First-principles data

AgAuCdSiSe4 in I-4; WC; conventional cell volume 400.0 Å³; number of formula units Z 2
F7FeInSr in C2/c, No. 15; PBE+U; conventional cell volume 562.8 Å³; number of formula units Z 4; volume per atom 14.07 Å³
HfZrMoGa in P4mm; r2SCAN; conventional cell volume 74.14 Å³; number of atoms in the cell 4
Pt7Cu4 in P-1; PBEsol; conventional cell volume (11 atoms) 152.3 Å³
Mg2WSe4 in Cm; r2SCAN+rVV10; conventional cell volume 3035 Å³; number of atoms in the cell 140
hexagonal NiSe; r2SCAN; conventional cell volume (Z = 2) 64.56 Å³
Cd3S5SeZn3 in Pmm2, No. 25; SevenNet-0 (machine-learned potential); conventional cell volume (12 atoms) 231.6 Å³
CoGeSc2Si in C2/m, No. 12; HSE12s; conventional cell volume 324.7 Å³; number of atoms in the cell 20
SnSi3 in P-3m1; PET-OMAD-S (machine-learned potential); conventional cell volume 186.0 Å³; number of formula units Z 2
CeLaN2 in R-3m, No. 166; r2SCAN; conventional cell volume (hexagonal axes) 208.1 Å³; number of formula units Z 3; volume per atom 17.34 Å³
Bi2Pd3Te2 in C2/m, No. 12; r2SCAN; conventional cell volume (Z = 4) 674.8 Å³; volume per atom 24.10 Å³
AlSb2Zn in I-42d, No. 122; r2SCAN+rVV10; conventional cell volume 452.5 Å³; number of formula units Z 4
CsCl-type InRh; PBE; conventional cell volume 33.94 Å³; number of formula units Z 1; volume per atom 16.97 Å³
Ba2IrO4 in I4/mmm, No. 139; PET-OMAD-S (machine-learned potential); conventional cell volume 210.4 Å³; number of formula units Z 2
LuN in Fm-3m; r2SCAN; conventional cell volume (Z = 4) 106.3 Å³; volume per atom 13.29 Å³
chalcopyrite As2CdSn; PBEsol; conventional cell volume (16 atoms) 447.4 Å³; volume per atom 27.96 Å³